Computed values

Formula; Symmetry; System; Method; Result
Cu3Al2; I4/mmm; -; PBEsol; ρλ product along [001] 11.87 10⁻¹⁶ Ω m²
CsVBr3; P6_3/mmc; -; r2SCAN+U+rVV10; "V NQCC (absolute value) 0.330 MHz; highest nuclear quadrupole resonance frequency of vanadium 0.071 MHz; zz component of the Br electric-field-gradient tensor in its principal axis system -13.0 ×10²¹ V/m²; η of the EFG at Br 0.57; Br NQCC (absolute value) 97.4 MHz; highest nuclear quadrupole resonance frequency of bromine 51.2 MHz"
C10H14B2Cl4N2O4Pd; P-1; -; r2SCAN+rVV10; hole effective mass along [100] 4.7 mₑ
Ta5B2P; I4/mcm; (110)-oriented surface, terminated by a half layer of Ta over Ta2P2; r²SCAN; vacuum work function 3.71 eV
rhombohedral LiNbO3; R3c; -; r²SCAN; average linear coefficient of thermal expansion (CTE) at 1000 K 16.0 10⁻⁶/K
AgSbTeSe; Cm; -; r2SCAN+rVV10; "mean net atomic charge of Ag from Bader analysis 0.33 e; mean net atomic charge of Sb from Bader analysis 0.68 e; mean net atomic charge of Te from Bader analysis -0.35 e; mean net atomic charge of Se from Bader analysis -0.66 e"
C15H6CuN7S; Pmn2_1; -; r2SCAN+rVV10; "11 component of the elastic stiffness tensor in Voigt notation 20.6 GPa; 12 component of the elastic stiffness tensor in Voigt notation 9.8 GPa; 13 component of the elastic stiffness tensor in Voigt notation 12.4 GPa; 22 component of the elastic stiffness tensor in Voigt notation 43.1 GPa; 23 component of the elastic stiffness tensor in Voigt notation 17.3 GPa; 33 component of the elastic stiffness tensor in Voigt notation 19.7 GPa"
Ti3VIn2; P-3m1; -; r²SCAN; "Re ε_r at 633 nm wavelength 7.5; imaginary part of the relative permittivity at 633 nm 22"
LaSc2S4; Cmcm; -; r²SCAN; "minimum principal-axis plasma energy ħω_p,min 1.53 eV; plasma frequency anisotropy ω_p,mid/ω_p,max along the principal axes 0.45; solar absorption efficiency of a flat surface 73 %; visible light transmittance of a film 10 nm thick 88 %; −Re(ε)/Im(ε) at a wavelength of 633 nm 0.00; reflectance R at λ = 633 nm 13 %"
TiNb2V; P4/mmm; -; r²SCAN; "lightness in the CIE L*a*b* color space 78; CIELAB a* (+ red, − green) 0.00; b* coordinate in CIELAB colour space -4; CIELAB chroma C* 4"
CoPd5; P-62m; +0.75% biaxial strain in the (10-10) plane; MEAM (force field); "strain-induced change in total energy 1.678 meV/atom; mean biaxial stress (tension positive) 2.541 GPa"
Y8AsP3Se4; R-3m; -; r²SCAN; "bare plasma frequency ω_pl 4.21 eV; Fermi velocity v_F (rms) 6.86 ×10⁵ m/s; product of electrical resistivity ρ and carrier mean free path λ 19.9 ×10⁻¹⁶ Ω m²; smallest principal plasma frequency 3.54 eV; max. plasma freq. 4.50 eV; best-axis ρλ 17.5 ×10⁻¹⁶ Ω m²"